Calculated properties

Formula  Space group  Theory  Result
LaVRu4Ge3  I4mm  DFT-r2SCAN  unit cell volume (Z = 2) 293.4 Å³
ScTiB4  Immm  PET-OMat-S (machine-learned potential)  unit cell volume 111.2 Å³; number of formula units Z 2
PrLuSe<sub>3</sub>  Cmcm  optB86b-vdW  unit cell volume (20 atoms) 520.2 Å³
Sr6P3N  P21/c  DFT-r2SCAN  unit cell volume (Z = 2) 585.6 Å³
Na<sub>2</sub>RuI<sub>6</sub>  R-3  r2SCAN+rVV10  unit cell volume (hexagonal axes, 27 atoms) 934.1 Å³
AlNbO<sub>4</sub>  P2/c  DFT-r2SCAN  unit cell volume 120.4 Å³; number of atoms in the cell 12
CuAl2PS2  I-4m2  DFT-r2SCAN  unit cell volume (12 atoms) 228.5 Å³
AuZnAl  Fddd  DFT-r2SCAN  unit cell volume (Z = 16) 870.2 Å³; volume per atom 18.13 Å³
SnHfSSe3  Pm  rVV10  unit cell volume (6 atoms) 157.4 Å³
SnGe<sub>6</sub>Si  R3m  DFT-PBEsol  unit cell volume (hexagonal axes) 572.9 Å³; number of formula units Z 3
Co4AgNi  P-6m2  DFT-r2SCAN  unit cell volume 71.13 Å³; number of atoms in the cell 6
La2Ni4GeSb3  P-4m2  DFT-r2SCAN  unit cell volume (Z = 1) 194.0 Å³
Si<sub>2</sub>Sb<sub>2</sub>Te  P-6m2  r2SCAN+rVV10  unit cell volume (5 atoms) 131.9 Å³
Ga7P2As2Sb3  R3m  PBEsol+D3  unit cell volume (hexagonal axes) 1023 Å³; number of formula units Z 3
CsLiSnCl<sub>4</sub>  P2<sub>1</sub>/m  r2SCAN+rVV10  unit cell volume (14 atoms) 396.3 Å³
CaCuAl<sub>4</sub>Ge<sub>2</sub>  R-3m  DFT-r2SCAN  unit cell volume (hexagonal axes) 461.7 Å³; number of formula units Z 3; volume per atom 19.24 Å³
half-Heusler ErNiBi  -  LDA+U  unit cell volume (Z = 4) 249.4 Å³
Sc4ZrN4  I4/m  DFT-r2SCAN  unit cell volume 232.7 Å³; number of formula units Z 2
C36H36N2Si2  P-1  r2SCAN+rVV10  unit cell volume 747.1 Å³; number of atoms in the cell 76
half-Heusler TiNiSn  F-43m  DFT-r2SCAN  unit cell volume (Z = 4) 207.0 Å³
Ru3Rh  Pm-3m  optB86b-vdW  unit cell volume 54.51 Å³; number of atoms in the cell 4
rutile (TiO<sub>2</sub>)  -  DFT-PBE  unit cell volume 64.07 Å³; number of atoms in the cell 6
Ag2Ga2SSe3  C2  r2SCAN+rVV10  unit cell volume (16 atoms) 374.0 Å³
FePd<sub>3</sub>Ni<sub>2</sub>  Cmmm  DFT-r2SCAN  unit cell volume 157.7 Å³; number of atoms in the cell 12
ordered In<sub>0.75</sub>Ga<sub>0.25</sub>Sb<sub>0.25</sub>As<sub>0.75</sub>  R3m  DFT-PBE  unit cell volume (hexagonal axes, 24 atoms) 713.8 Å³
MgSnZnSe<sub>3</sub>  P3m1  DFT-r2SCAN  unit cell volume (Z = 1) 133.0 Å³; volume per atom 22.17 Å³
Mg<sub>5</sub>Au<sub>4</sub>Zn<sub>4</sub>  I4/m  DFT-r2SCAN  unit cell volume 463.8 Å³; number of atoms in the cell 26
Zr<sub>3</sub>Ti<sub>3</sub>Ge<sub>2</sub>Si  P-62m  DFT-PBEsol  unit cell volume 157.4 Å³; number of formula units Z 1
Co3ZnF8  P2/m  DFT-PBE  unit cell volume 144.5 Å³; number of atoms in the cell 12
Al<sub>4</sub>P<sub>2</sub>S<sub>3</sub>  Cc  DFT-r2SCAN  unit cell volume (Z = 4) 771.8 Å³
Cu<sub>2</sub>HgTiTe<sub>4</sub>  I-42m  DFT-PBEsol  unit cell volume (Z = 2) 448.6 Å³; volume per atom 28.04 Å³
BaNiGe<sub>3</sub>  I4mm  MACE-MPA-0 (machine-learned potential)  unit cell volume 209.2 Å³; number of atoms in the cell 10